DFT results

## rubidium silver ruthenium chloride RbAgRuCl6 (C2)
r2SCAN+rVV10 results
energy above hull: 56 meV/atom
cohesive energy: 3.17 eV/atom
density: 3.42 g/cm³

## C6H10N4O8S2Zn (P-1)
r2SCAN+rVV10 results
energy above hull: 205 meV/atom
cohesive energy: 4.47 eV/atom
density: 2.19 g/cm³

## thallium neodymium erbium selenide Tl3Nd2ErSe6 (C2/m)
r2SCAN+rVV10 results
remark: 4f levels left out
energy above hull: 4 meV/atom
density: 7.23 g/cm³
formation energy with spin-orbit coupling: -1.552 eV/atom

## Cs2UBr6 (Fm-3m)
r2SCAN+U results
energy above hull: 0.0 meV/atom
density: 4.62 g/cm³

## rubidium silver americium bromide Rb2AgAmBr6 (C2/m)
r2SCAN+rVV10 results
energy above hull: 42 meV/atom
cohesive energy: 3.27 eV/atom
density: 4.86 g/cm³
formation energy with spin-orbit coupling: -1.636 eV/atom

## Bi3BrSe4 (C2/m)
r2SCAN+rVV10 results
energy above hull: 4 meV/atom
cohesive energy: 3.00 eV/atom
density: 7.37 g/cm³
formation energy with spin-orbit coupling: -0.416 eV/atom

## cesium calcium magnesium phosphide Cs2CaMgP2 (P-4m2)
r2SCAN+rVV10 results
energy above hull: 22 meV/atom
cohesive energy: 3.00 eV/atom
density: 3.49 g/cm³

## BaAmCl6 (R-3)
r2SCAN+rVV10 results
remark: One compound that might be among its lowest competing phases, Ba4Am3Cl16 (structure by analogy, space group R-3, with 46 atoms in its primitive cell), went uncalculated, so the energy above the hull may be too low
energy above hull: 110 meV/atom

## magnesium rhodium fluoride MgRhF6 (P312)
DFT (r2SCAN) results
energy above hull: 15 meV/atom
cohesive energy: 4.05 eV/atom
density: 4.31 g/cm³

## Rb3CeY3Se8 (R-3m)
r2SCAN+rVV10 results
energy above hull: 26 meV/atom
cohesive energy: 4.76 eV/atom
density: 4.46 g/cm³

## C11H15NO (P-1)
r2SCAN+rVV10 results
energy above hull: 106 meV/atom
cohesive energy: 4.73 eV/atom
density: 1.24 g/cm³

## strontium yttrium niobium oxide Sr2YNbO6 (C2/m)
DFT (r2SCAN) results
energy above hull: 8 meV/atom
cohesive energy: 6.50 eV/atom
density: 5.32 g/cm³

## cesium gold selenide CsAuSe2 (Cmcm)
r2SCAN+rVV10 results
energy above hull: 65 meV/atom
cohesive energy: 3.15 eV/atom
density: 5.00 g/cm³
formation energy with spin-orbit coupling: -0.657 eV/atom

## potassium copper neptunium selenide K2Cu2NpSe4 (C2/m)
r2SCAN+rVV10 results
energy above hull: 0.0 meV/atom
cohesive energy: 4.07 eV/atom
density: 5.73 g/cm³

## C16H19NO2S (P-1)
r2SCAN+rVV10 results
energy above hull: 153 meV/atom
cohesive energy: 4.80 eV/atom
density: 1.38 g/cm³

## Cs2BiCuBr6 (Fm-3m)
r2SCAN+rVV10 results
energy above hull: 12 meV/atom
cohesive energy: 2.98 eV/atom
density: 5.14 g/cm³
formation energy with spin-orbit coupling: -1.238 eV/atom

## barium zinc uranium selenide Ba2ZnUSe5 (Cmc2_1)
r2SCAN+rVV10 results
energy above hull: 0.0 meV/atom
cohesive energy: 4.65 eV/atom
density: 6.18 g/cm³
formation energy with spin-orbit coupling: -1.802 eV/atom

## CuN7P4 (Pmn2_1)
DFT (r2SCAN) results
energy above hull: 22 meV/atom
cohesive energy: 4.60 eV/atom
density: 3.40 g/cm³

## strontium cerium zinc nitride SrCe2ZnN4 (Cmcm)
DFT (r2SCAN) results
energy above hull: 0.0 meV/atom
cohesive energy: 5.04 eV/atom
density: 6.52 g/cm³

## CsLiUF8 (I-4)
DFT (r2SCAN) results
energy above hull: 42 meV/atom
cohesive energy: 4.73 eV/atom
density: 4.50 g/cm³
formation energy with spin-orbit coupling: -3.411 eV/atom

## potassium sodium tin iodide K3Na3SnI8 (R-3m)
r2SCAN+rVV10 results
energy above hull: 11 meV/atom
cohesive energy: 2.78 eV/atom
density: 3.70 g/cm³
formation energy with spin-orbit coupling: -1.345 eV/atom

## BaGeS3 (P21/c)
r2SCAN+rVV10 results
energy above hull: 34 meV/atom
cohesive energy: 4.42 eV/atom
density: 3.87 g/cm³
experiment: BaGeS3 (orthorhombic): density 3.83 g/cm³ (calculated from X-ray cell)

## C24H24MnN6O4 (P-1)
r2SCAN+rVV10 results
energy above hull: 184 meV/atom
cohesive energy: 5.03 eV/atom
density: 1.64 g/cm³

## Cl10Cs3Np2O (I4/mmm)
r2SCAN+rVV10 results
energy above hull: 33 meV/atom
cohesive energy: 4.13 eV/atom
density: 3.90 g/cm³
formation energy with spin-orbit coupling: -2.380 eV/atom

## sodium osmium chloride NaOsCl5 (C2/c)
r2SCAN+rVV10 results
energy above hull: 80 meV/atom
cohesive energy: 3.35 eV/atom
density: 3.83 g/cm³
formation energy with spin-orbit coupling: -1.034 eV/atom

## lithium cerium bismuth sulfide LiCeBiS4 (Imma)
r2SCAN+rVV10 results
energy above hull: 59 meV/atom
cohesive energy: 4.30 eV/atom
density: 4.45 g/cm³
formation energy with spin-orbit coupling: -1.275 eV/atom

## CaAu2S2 (I41/amd)
DFT (r2SCAN) results
energy above hull: 82 meV/atom
cohesive energy: 3.94 eV/atom
density: 7.41 g/cm³
formation energy with spin-orbit coupling: -0.954 eV/atom

## FOY (Pnma)
DFT (r2SCAN) results
energy above hull: 13 meV/atom
cohesive energy: 6.81 eV/atom
density: 5.26 g/cm³
experiment: FOY (rhombohedral, R-3m): density 5.23 g/cm³ (powder, X-ray density, X-ray diffraction)

## Br2CaO (Cm)
DFT (r2SCAN) results
energy above hull: 34 meV/atom
cohesive energy: 3.60 eV/atom
density: 3.75 g/cm³

## O7P2U (Pna2_1)
r2SCAN+U results
energy above hull: 0.0 meV/atom
density: 5.19 g/cm³

## AgAsCa2O6 (Cmc2_1)
DFT (r2SCAN) results
energy above hull: 68 meV/atom
cohesive energy: 4.64 eV/atom
density: 4.11 g/cm³

## Cs2Ge2I7Tl (C2/m)
r2SCAN+rVV10 results
energy above hull: 50 meV/atom
cohesive energy: 2.70 eV/atom
density: 4.85 g/cm³
formation energy with spin-orbit coupling: -0.820 eV/atom